r²SCAN with HSE06 band edges run on wolframite-type NbScO4 (P2/c, #13), interstitial Nb finished: unpaired-spin count for q = +5 = 0.00, unpaired-spin count for q = +3 = 0.00, unpaired-spin count for q = +2 = 1, unpaired-spin count for q = +1 = 0.00, unpaired-spin count for q = 0 = 1, unpaired-spin count for q = -1 = 0.00